Simulation summary

Formula, Theory, G0W0/HSE06 lowest spin-allowed direct bandgap [eV], Spin splitting of the conduction band edge (HSE06+G0W0) [eV], HSE06+G0W0 band gap [eV], Valence band edge spin splitting (HSE06+G0W0) [eV]
grattarolaite (Fe3O3(PO4)), G0W0 from HSE06, 4.92, 0.00, 4.92, 0.00